1. monoclinic WTl₂Br₄Cl₂ [No. 12]: r2SCAN+U+rVV10 effective mass mn* for electrons 4° away from the a axis 0.98 m₀, electron effective mass in a direction tilted 4 degrees from the perpendicular to the ab plane 1.3 m₀
2. trigonal ZnB₂C₈N₈ [No. 164]: r2SCAN+rVV10 in-plane electron effective mass m*ab 2.3 m₀, electron effective mass along the c axis 1.5 m₀